We ran r2SCAN+rVV10 on orthorhombic SiSe2 (Ibam) (-0.75% uniaxial strain along [100]) and found that its calculated band gap is 2.3 eV. In the lab, unstrained SiSe2 (phase not stated) shows a band gap of 2.4 eV. We ran vdW-DF-cx on Ba2Lu2O5 (P4/mmm) (at 4 GPa) and found that its calculated band gap is 1.9 eV. We ran BLYP on rhombohedral Al5P3BiSb (R3m) and found that its calculated band gap is 0.0 eV. We ran HSE06 hybrid DFT on rhombohedral InSmN2 (R-3m) (remark: 4f levels left out) and found that its calculated band gap is 2.3 eV. We ran HSE06 hybrid DFT on cubic Dy3Se4 (I-43d) (remark: 4f levels left out) and found that its calculated band gap is 0.0 eV. We ran HSE06 hybrid DFT on monoclinic UAg2Tl2S4 (C2/m) and found that its calculated band gap is 1.8 eV. We ran TASK on rhombohedral NiCoVSi3 (R3m) and found that its calculated band gap is 0.2 eV. When rhombohedral SnCaSe2 (R-3m) is calculated with HSE12, the calculated band gap is 1.7 eV. We ran HSE06 hybrid DFT on monoclinic NaRb2Br3 (C2/c) and found that its calculated band gap is 5.3 eV. When orthorhombic SnGeSe2 (Pmn2_1) (-0.5% uniaxial strain along [100]) is calculated with r2SCAN+rVV10, the calculated band gap is 0.7 eV. When orthorhombic VAgO3 (Cmcm) is calculated with r2SCAN meta-GGA, the calculated band gap is 1.2 eV. When orthorhombic SrAgK2Cl5 (Cmc2_1) is calculated with HSE06 hybrid DFT, the calculated band gap is 4.5 eV. We ran PBE0 on monoclinic NiCu2SiO4 (P2/m) (+1.6% uniaxial strain along [001], other dimensions held) and found that its calculated band gap is 3.6 eV. We ran r2SCAN+rVV10 on rhombohedral TaZr3Te8 (R-3m) and found that its calculated band gap is 0.0 eV. We ran HSE06 hybrid DFT on K2TiBr4F2 (C2/m) and found that its calculated band gap is 2.5 eV. We ran HSE06 hybrid DFT on monoclinic SnTlBr2F (P2_1/m) and found that its calculated band gap is 3.3 eV. We ran r2SCAN+rVV10 on monoclinic RbCsSiTe2S (C2/m) and found that its calculated band gap is 2.3 eV. When cubic SnCuZr6 (Pm-3) is calculated with DFT-LDA, the calculated band gap is 0.0 eV. We ran AM05 on rhombohedral Al3GaAsSb3 (R3m) (+3% uniaxial strain along [1-100], other dimensions held) and found that its calculated band gap is 0.0 eV. When SbPO4 (Pnma) is calculated with r2SCAN+rVV10, the calculated band gap is 4.3 eV. When monoclinic Au2CuF12 (C2/c) is calculated with HSE06 hybrid DFT, the calculated band gap is 3.2 eV. We ran MS1 on tetragonal FeLa2O4 (I4/mmm) and found that its calculated band gap is 0.0 eV. When trigonal GaMnVC (P-3m1) is calculated with HSE06 hybrid DFT, the calculated band gap is 0.0 eV. When Y4Pd2InGe4 (C2/m) is calculated with r2SCAN meta-GGA, the calculated band gap is 0.0 eV. When Sc4CSe3 (Cmmm) is calculated with HSE06 hybrid DFT, the calculated band gap is 0.0 eV. When monoclinic TiCoI6 (C2/m) is calculated with HSE06 hybrid DFT, the calculated band gap is 1.6 eV. We ran r2SCAN meta-GGA on monoclinic B8P3As4Sb (Pm) and found that its calculated band gap is 0.9 eV. When SrAgIn (Imm2) (-2.25% biaxial strain in the (001) plane) is calculated with HSE12s, the calculated band gap is 0.0 eV. When orthorhombic Ga5SbAs4 (Cmc2_1) is calculated with HSE06 hybrid DFT, the calculated band gap is 0.5 eV. We ran HSE12 on Sc4RhCo2Hg (R-3m) (+1.2% biaxial strain in the (0001) plane) and found that its calculated band gap is 0.0 eV. When rhombohedral AlCuGe2O6 (R3) (at 8 GPa) is calculated with r2SCAN meta-GGA, the calculated band gap is 0.6 eV. We ran DD-r2SCANH+SOC on Sn6SiO8 (F-43m) (+2.25% shear strain between [110] and [001]) and found that its calculated band gap is 3.0 eV.